{"compound": "TiO5Se", "space_group": "C2/c, no. 15", "method": "r2SCAN shifted to the HSE06 gap", "lowest photon energy with direct absorption coefficient α_dir ≥ 1 μm⁻¹ [eV]": 4.43, "computed E_onset − Eg [eV]": 0.07, "lowest photon energy with direct absorption coefficient α_dir ≥ 10 μm⁻¹ [eV]": 4.64, "α at 589 nm (direct transitions only) [per μm]": 0.00, "ideal solar cell efficiency for a 0.5 μm thick absorber with direct absorption only [%]": 0.0}
{"compound": "Rb2PtF4", "space_group": "P4/mmm", "method": "r2SCAN shifted to the HSE06 gap", "lowest photon energy with direct absorption coefficient α_dir ≥ 1 μm⁻¹ [eV]": 5.67, "computed E_onset − Eg [eV]": 1.61, "lowest photon energy with direct absorption coefficient α_dir ≥ 10 μm⁻¹ [eV]": 5.79, "α at 589 nm (direct transitions only) [per μm]": 0.00, "ideal solar cell efficiency for a 0.5 μm thick absorber with direct absorption only [%]": 0.0}
{"compound": "indium(III) chloride", "space_group": "R-3, no. 148", "method": "r2SCAN+rVV10 shifted to the HSE06 gap", "lowest photon energy with direct absorption coefficient α_dir ≥ 1 μm⁻¹ [eV]": 5.10, "computed E_onset − Eg [eV]": 0.06, "lowest photon energy with direct absorption coefficient α_dir ≥ 10 μm⁻¹ [eV]": 5.48, "α at 589 nm (direct transitions only) [per μm]": 0.00, "ideal solar cell efficiency for a 0.5 μm thick absorber with direct absorption only [%]": 0.0}
{"compound": "CaFe2O7B2", "space_group": "R32, no. 155", "method": "r2SCAN+U shifted to the HSE06 gap", "lowest photon energy with direct absorption coefficient α_dir ≥ 1 μm⁻¹ [eV]": 4.52, "computed E_onset − Eg [eV]": 0.03, "lowest photon energy with direct absorption coefficient α_dir ≥ 10 μm⁻¹ [eV]": 4.85, "α at 589 nm (direct transitions only) [per μm]": 0.00, "ideal solar cell efficiency for a 0.5 μm thick absorber with direct absorption only [%]": 0.0}
{"compound": "Cs3NaRe6C6N6Se8", "space_group": "Pmn21, no. 31", "method": "r2SCAN shifted to the HSE06 gap", "lowest photon energy with direct absorption coefficient α_dir ≥ 1 μm⁻¹ [eV]": 2.95, "computed E_onset − Eg [eV]": 0.15, "lowest photon energy with direct absorption coefficient α_dir ≥ 10 μm⁻¹ [eV]": 3.46, "α at 589 nm (direct transitions only) [per μm]": 0.00, "ideal solar cell efficiency for a 0.5 μm thick absorber with direct absorption only [%]": 3.5}
{"compound": "Rb2Co3F8", "space_group": "C2/m", "method": "r2SCAN+U shifted to the HSE06 gap", "lowest photon energy with direct absorption coefficient α_dir ≥ 1 μm⁻¹ [eV]": 5.22, "computed E_onset − Eg [eV]": 0.44, "lowest photon energy with direct absorption coefficient α_dir ≥ 10 μm⁻¹ [eV]": 8.08, "α at 589 nm (direct transitions only) [per μm]": 0.00, "ideal solar cell efficiency for a 0.5 μm thick absorber with direct absorption only [%]": 0.0}
{"compound": "zinc sulfide", "space_group": "P3m1, no. 156", "method": "r2SCAN shifted to the HSE06 gap", "lowest photon energy with direct absorption coefficient α_dir ≥ 1 μm⁻¹ [eV]": 3.42, "computed E_onset − Eg [eV]": 0.03, "lowest photon energy with direct absorption coefficient α_dir ≥ 10 μm⁻¹ [eV]": 4.62, "α at 589 nm (direct transitions only) [per μm]": 0.00, "ideal solar cell efficiency for a 0.5 μm thick absorber with direct absorption only [%]": 1.6}
{"compound": "C12H16O4", "space_group": "P-1, no. 2", "method": "r2SCAN+rVV10 shifted to the HSE06 gap", "lowest photon energy with direct absorption coefficient α_dir ≥ 1 μm⁻¹ [eV]": 5.06, "computed E_onset − Eg [eV]": 0.02, "lowest photon energy with direct absorption coefficient α_dir ≥ 10 μm⁻¹ [eV]": 5.13, "α at 589 nm (direct transitions only) [per μm]": 0.00, "ideal solar cell efficiency for a 0.5 μm thick absorber with direct absorption only [%]": 0.0}
{"compound": "CuI", "space_group": "P3m1", "method": "r2SCAN+rVV10 shifted to the HSE06 gap", "lowest photon energy with direct absorption coefficient α_dir ≥ 1 μm⁻¹ [eV]": 3.05, "computed E_onset − Eg [eV]": 0.10, "lowest photon energy with direct absorption coefficient α_dir ≥ 10 μm⁻¹ [eV]": 3.94, "α at 589 nm (direct transitions only) [per μm]": 0.00, "ideal solar cell efficiency for a 0.5 μm thick absorber with direct absorption only [%]": 4.0}
{"compound": "MgMn(SeO4)2", "space_group": "I-4m2", "method": "r2SCAN+U shifted to the HSE06 gap", "lowest photon energy with direct absorption coefficient α_dir ≥ 1 μm⁻¹ [eV]": 4.90, "computed E_onset − Eg [eV]": 0.74, "lowest photon energy with direct absorption coefficient α_dir ≥ 10 μm⁻¹ [eV]": 5.56, "α at 589 nm (direct transitions only) [per μm]": 0.00, "ideal solar cell efficiency for a 0.5 μm thick absorber with direct absorption only [%]": 0.0}
{"compound": "C15H13NO", "space_group": "Cc, no. 9", "method": "r2SCAN+rVV10 shifted to the HSE06 gap", "lowest photon energy with direct absorption coefficient α_dir ≥ 1 μm⁻¹ [eV]": 3.94, "computed E_onset − Eg [eV]": 0.31, "lowest photon energy with direct absorption coefficient α_dir ≥ 10 μm⁻¹ [eV]": 3.98, "α at 589 nm (direct transitions only) [per μm]": 0.00, "ideal solar cell efficiency for a 0.5 μm thick absorber with direct absorption only [%]": 0.0}
{"compound": "PtK2O2", "space_group": "Cmc21, no. 36", "method": "r2SCAN shifted to the HSE06 gap", "lowest photon energy with direct absorption coefficient α_dir ≥ 1 μm⁻¹ [eV]": 3.77, "computed E_onset − Eg [eV]": 0.25, "lowest photon energy with direct absorption coefficient α_dir ≥ 10 μm⁻¹ [eV]": 4.61, "α at 589 nm (direct transitions only) [per μm]": 0.00, "ideal solar cell efficiency for a 0.5 μm thick absorber with direct absorption only [%]": 0.4}
{"compound": "GePO5H", "space_group": "P21/c, no. 14", "method": "r2SCAN shifted to the HSE06 gap", "lowest photon energy with direct absorption coefficient α_dir ≥ 1 μm⁻¹ [eV]": 6.51, "computed E_onset − Eg [eV]": 0.87, "lowest photon energy with direct absorption coefficient α_dir ≥ 10 μm⁻¹ [eV]": 7.37, "α at 589 nm (direct transitions only) [per μm]": 0.00, "ideal solar cell efficiency for a 0.5 μm thick absorber with direct absorption only [%]": 0.0}
{"compound": "NdAgNa2I6", "space_group": "R3, no. 146", "method": "r2SCAN+rVV10 shifted to the HSE06 gap", "remark": "4f levels left out", "lowest photon energy with direct absorption coefficient α_dir ≥ 1 μm⁻¹ [eV]": 4.09, "computed E_onset − Eg [eV]": 0.16, "lowest photon energy with direct absorption coefficient α_dir ≥ 10 μm⁻¹ [eV]": 4.26, "α at 589 nm (direct transitions only) [per μm]": 0.00, "ideal solar cell efficiency for a 0.5 μm thick absorber with direct absorption only [%]": 0.0}
{"compound": "MgSrBaF6", "space_group": "P-31c, no. 163", "method": "r2SCAN shifted to the HSE06 gap", "lowest photon energy with direct absorption coefficient α_dir ≥ 1 μm⁻¹ [eV]": 8.81, "computed E_onset − Eg [eV]": 0.29, "lowest photon energy with direct absorption coefficient α_dir ≥ 10 μm⁻¹ [eV]": 9.40, "α at 589 nm (direct transitions only) [per μm]": 0.00, "ideal solar cell efficiency for a 0.5 μm thick absorber with direct absorption only [%]": 0.0}
{"compound": "YK2RbCl6", "space_group": "R3, no. 146", "method": "r2SCAN+rVV10 shifted to the HSE06 gap", "lowest photon energy with direct absorption coefficient α_dir ≥ 1 μm⁻¹ [eV]": 6.84, "computed E_onset − Eg [eV]": 0.06, "lowest photon energy with direct absorption coefficient α_dir ≥ 10 μm⁻¹ [eV]": 6.89, "α at 589 nm (direct transitions only) [per μm]": 0.00, "ideal solar cell efficiency for a 0.5 μm thick absorber with direct absorption only [%]": 0.0}